Computed values

We ran r2SCAN meta-GGA on CsVOBr2Cl2 (C2) and found that its average Cl nearest-neighbor distance is 2.249 angstrom and its average Br nearest-neighbor distance is 2.460 angstrom.

When Ag2CuF6 (P21/c, #14) is calculated with r2SCAN meta-GGA, the root-mean-square displacement of Ag along one axis at 0 K is 0.041 angstrom, the root-mean-square displacement of Cu along one axis at 0 K is 0.042 angstrom and the root-mean-square displacement of F along one axis at 0 K is 0.069 angstrom.

We ran r2SCAN with HSE06 band edges on the Be_B defect in SrB2S4 (P21/c, #14) (site multiplicity 4, Wyckoff letter e, coordinates 0.47 0.58 0.57) (remark: further charges may be stable) and found that its zero-phonon transition energy for electron capture by the q = 0 defect is 3.14 eV, its reorganisation energy λ for electron capture by a centre of charge 0 is 0.51 eV, its avg. phonon energy (e⁻ capture at q = 0) is 46 meV, its lower bound on the Huang–Rhys factor S for electron capture in charge state 0 is 11.1, its classical electron capture barrier for charge state 0 is 3.39 eV and its luminescence band maximum for radiative capture of an electron by the defect with charge 0 is 2.63 eV.

When lanthanum stannate (Fd-3m, #227) (temperature: 300) is calculated with Boltzmann equation in PET-MAD, on a structure that the potential relaxed and DFT didn't, the fractional contribution of the wave-like channel to κ_ph at T = 300 K from the BTE using a machine-learning potential (MLP) is 7.46 %, the relative contribution of four-phonon processes to the scattering of heat-carrying modes at 300 K, from the Boltzmann transport equation with a machine-learned potential is 7.1 %, the phonon mean free path at 50% cumulative lattice thermal conductivity at 300 K (BTE, machine-learning potential) is 73.5 nm, the phonon thermal conductivity along a at 300 K from the BTE with MLIP force constants is 6.14 W m-1 K-1, the lattice thermal conductivity along the b axis at 300 K from the Boltzmann transport equation with a machine-learning potential is 6.14 W m-1 K-1 and the c-axis lattice thermal conductivity at 300 K from the Boltzmann transport equation with a machine-learned potential is 6.14 W m-1 K-1.

When the (Cl_O + Mg_Cu) complex in dicopper oxide (Pn-3m, #224) is calculated with HSE06 hybrid DFT (remark: Cl_O–Mg_Cu can rearrange into a lower defect), the charge-state transition level (2+/+) referenced to the VBM is 0.70 eV and the charge-state transition level (2+/+) under the CBM is 1.33 eV.

We ran TASK on carbon diselenide (P42/mnm, #136) and found that its calculated minimum direct energy gap is 3.273 eV.

When the cesium nickel trichloride(10-10) surface (P63/mmc, #194) (terminated by Cs over Cl) is calculated with r2SCAN+U+rVV10, the surface relaxation Δz of the outer Cs atoms (relative to the slab center, outward positive) is -0.18 angstrom.

We ran r2SCAN meta-GGA on Ti5In2C3 (R-3m) and found that its stiffness coefficient c11 is 339 GPa, its stiffness coefficient c12 is 78.3 GPa, its stiffness coefficient c13 is 62.7 GPa, its stiffness coefficient c33 is 283 GPa, its stiffness coefficient c44 is 100 GPa and its stiffness coefficient c14 is 1.4 GPa.